formula	symmetry	functional	result
Pd5AgSe	P4/mmm	HSE06	volume of the conventional unit cell (Z = 1) 113.0 Å³; volume per atom 16.15 Å³
BaSn2F6	P-3m1	PBE	volume of the conventional unit cell 290.7 Å³; number of atoms in the cell 9; volume per atom 32.30 Å³
germanium arsenide	I4mm	WC	volume of the conventional unit cell 80.54 Å³; number of atoms in the cell 4; volume per atom 20.13 Å³
La3Rh4Zn7	C2/m	r²SCAN	volume of the conventional unit cell 520.8 Å³; number of atoms in the cell 28
Hf4Os5Si	P4/mmm	r²SCAN	volume of the conventional unit cell (10 atoms) 162.0 Å³
Ta2ZrC3	P4/nmm	BLYP	volume of the conventional unit cell (Z = 2) 146.0 Å³
CoIrSb6	Pccm	r²SCAN	volume of the conventional unit cell (64 atoms) 1557 Å³
wurtzite gallium antimonide	-	PET-OMat-S (machine-learned potential)	volume of the conventional unit cell (Z = 2) 120.1 Å³
PdV2O6	C2/c	r2SCANh	volume of the conventional unit cell 499.3 Å³; number of atoms in the cell 36
aluminium arsenate	F-43m	r2SCAN+D3(BJ)-ATM	volume of the conventional unit cell (24 atoms) 475.0 Å³
CsSnCl3	R-3	PBE	volume of the conventional unit cell (hexagonal axes) 1303 Å³; number of atoms in the cell 30
Si2BP	R3m	r²SCAN	volume of the conventional unit cell (hexagonal axes) 189.2 Å³; number of atoms in the cell 12; volume per atom 15.77 Å³